Computed values

* La2 O6 Ti1 V1 in R3̄: r2SCAN+U conventional cell volume (hexagonal axes, 30 atoms) 370.5 Å³
* Sr3In4O9 in R32: SevenNet-0+D3(BJ) (machine-learned potential) conventional cell volume (hexagonal axes, Z = 3) 715.2 Å³